DFT results

MnIr₁₋ₓPdₓ (x = 0.75) in P4/mmm, random solid solution by DFT (r2SCAN) => formation energy -0.51 eV per atom
Rb₂ZnSnCl₆ in P1 by r²SCAN+rVV10 => formation energy -1.73 eV per atom
full-Heusler Ni2HfSn in Fm-3m by r²SCAN+D3 => formation energy -0.51 eV per atom
Ba₂Ag₂Pd₂Sb₃ in I4̄m2 by PET-OMat-S (machine-learned potential) => formation energy -0.60 eV per atom
GaBiAl₂O₆ in R3, 1 + 1 superlattice by DFT-LDA (remark: doubtful: it includes the strain energy of another functional's geometry) => formation energy -2.67 eV per atom
LiMoO₂ in Pmmn by r²SCAN+U => formation energy -2.03 eV per atom
Al6P3As2Sb in P-4m2 by DFT (PBEsol) => formation energy -0.42 eV per atom
Sr₂SnS₄ in Ama2 by r²SCAN+rVV10 => formation energy -1.65 eV per atom
LiFe(HPO₃)₂ in I4̄2d by r²SCAN+U => formation energy -1.91 eV per atom
MgBe₂Se₃ in Cc by r²SCAN+rVV10 => formation energy -1.06 eV per atom
Ba₄Cu₄Co₂O₄Se₃S in Amm2 by DFT (r2SCAN) (remark: doubtful) => formation energy -1.49 eV per atom
Ag₃C₃N₃Te₂S in Cm by DFT (PBEsol) (remark: doubtful: it relaxed to a cell whose proportions differ from the given one's by over 8%) => formation energy 0.40 eV per atom
Hf₅Ni₂Ir in I4/mcm by DFT (r2SCAN) => formation energy -0.51 eV per atom
VMoF₆ in R3̄ by r²SCAN+U => formation energy -3.00 eV per atom
RbGdP₂S₆ in P1̄ by r²SCAN+rVV10 => formation energy -1.14 eV per atom
Fe₂InO₄ in P2/c by DFT (r2SCAN) => formation energy -1.64 eV per atom
Y₂PS in R3̄m by DFT (r2SCAN) => formation energy -2.14 eV per atom
CuAu₄Zn₇ in P1̄ by DFT (r2SCAN) => formation energy -0.16 eV per atom
NaGaS₂ in I4/mcm by DFT (PBEsol) => formation energy -0.91 eV per atom
AgAlGe2As4 in I-4 by DFT (r2SCAN) => formation energy -0.13 eV per atom
Ti3NbC2N2 in P4mm by hybrid DFT (HSE06) (remark: doubtful: it includes the strain energy of another functional's geometry) => formation energy -1.34 eV per atom
Ca₂Zn₇Ga in P4̄m2 by DFT (r2SCAN) => formation energy -0.29 eV per atom
Ni₂Se₃ in R3̄c by DFT (r2SCAN) => formation energy -0.30 eV per atom
Tl2MnBr4 in P21/m by r²SCAN+U+rVV10 => formation energy -1.05 eV per atom